Sc₅GaN₆ (space group Pmmm) / r2SCAN / lowest optical-branch frequency at the BZ center (negative for an imaginary mode) 42.20 cm^-1
TiPtNiZn (space group I-4m2), -1.5% uniaxial strain along [100] / PBEsol / lowest optical-branch frequency at the BZ center (negative for an imaginary mode) 143.7 cm^-1
Cs2Al2As2S (space group C2/m), at 6 GPa / HSE06 / lowest optical-branch frequency at the BZ center (negative for an imaginary mode) 60.29 cm^-1
VPd (space group P4/mmm) / r2SCAN / lowest optical-branch frequency at the BZ center (negative for an imaginary mode) 165.6 cm^-1
YZnGa₅ (space group P4/mmm) / PBEsol / lowest optical-branch frequency at the BZ center (negative for an imaginary mode) 51.40 cm^-1
Se (space group C2/m), at 2 GPa / rVV10 / lowest optical-branch frequency at the BZ center (negative for an imaginary mode) 23.18 cm^-1
HgSnZn₂Te₄ (space group C2/m) / r2SCAN / lowest optical-branch frequency at the BZ center (negative for an imaginary mode) 14.05 cm^-1
Ta₂AlCo₅ (space group C222), -1.2% uniaxial strain along [100] / MACE-MPA-0 (machine-learned potential) / lowest optical-branch frequency at the BZ center (negative for an imaginary mode) 73.68 cm^-1
ReB₂ (space group P6₃/mmc) / SevenNet-l3i5 (machine-learned potential) / lowest optical-branch frequency at the BZ center (negative for an imaginary mode) -52.13 cm^-1
Hg₂Be₃Se₅ (space group R3m) / SevenNet-0 (machine-learned potential) / lowest optical-branch frequency at the BZ center (negative for an imaginary mode) 15.91 cm^-1
Ti₂WAl₃ (space group Cmmm) / PBEsol / lowest optical-branch frequency at the BZ center (negative for an imaginary mode) 174.5 cm^-1 / λ_ep 0.425 / conduction-electron mean free path at 300 K 5.624 nm
SnZr₃STe₇ (space group P3m1) / rVV10 / lowest optical-branch frequency at the BZ center (negative for an imaginary mode) 13.02 cm^-1
HfRhNiSn (space group F-43m) / HISS / lowest optical-branch frequency at the BZ center (negative for an imaginary mode) 60.52 cm^-1
Zr2Co2Ag (space group Immm), +1.5% biaxial strain in the (001) plane / PET-OMat-S (machine-learned potential) / lowest optical-branch frequency at the BZ center (negative for an imaginary mode) 100.9 cm^-1
Pt2Cu5Ni (space group I4/mmm) / PBEsol / lowest optical-branch frequency at the BZ center (negative for an imaginary mode) 66.82 cm^-1
Hf4PdZn (space group Cmmm) / PBEsol / lowest optical-branch frequency at the BZ center (negative for an imaginary mode) 71.33 cm^-1
Hf₃Ru₂Fe (space group P4/mmm) / r2SCAN / lowest optical-branch frequency at the BZ center (negative for an imaginary mode) 72.82 cm^-1
A15 V3Au (space group Pm-3n), +2.4% biaxial strain in the (001) plane, other dimensions held / HSE06 / lowest optical-branch frequency at the BZ center (negative for an imaginary mode) 97.46 cm^-1
L12 ZrPt₃ (space group Pm-3m), +1.5% biaxial strain in the (001) plane / r2SCAN / lowest optical-branch frequency at the BZ center (negative for an imaginary mode) 100.3 cm^-1
Al₂B (space group P-3m1) / rVV10 / lowest optical-branch frequency at the BZ center (negative for an imaginary mode) 254.1 cm^-1
ordered GaAs₀.₅P₀.₂₅Sb₀.₂₅ (space group I-4) / GFN1-xTB (tight binding) / lowest optical-branch frequency at the BZ center (negative for an imaginary mode) 55.38 cm^-1
Rb₂NaTcO₄ (space group I-4) / MACE-MPA-0 (machine-learned potential) / lowest optical-branch frequency at the BZ center (negative for an imaginary mode) 61.77 cm^-1
WAlB₄ (space group P6/mmm) / MACE-MPA-0 (machine-learned potential) / lowest optical-branch frequency at the BZ center (negative for an imaginary mode) 108.6 cm^-1
CoMoF₆ (space group R-3) / r2SCAN (remark: not the ground state; doubtful: the run may have ended in a false, metastable or unconverged electronic or spin state) / lowest optical-branch frequency at the BZ center (negative for an imaginary mode) -45.25 cm^-1